Mg₃Pd₅ (space group Pbam) by DFT-r2SCAN -> ρλ product along the least favorable axis 20.6 ×10⁻¹⁶ Ω m²
LaTiSb₂ (space group P4/nmm) by r²SCAN+rVV10 -> ρλ product along the least favorable axis 292 ×10⁻¹⁶ Ω m²
VNi₁₅Sn₄ (space group P4/mmm) by DFT-r2SCAN -> ρλ product along the least favorable axis 81.3 ×10⁻¹⁶ Ω m²
TbNiGa₄ (space group Cmcm) by DFT-r2SCAN -> ρλ product along the least favorable axis 25.7 ×10⁻¹⁶ Ω m²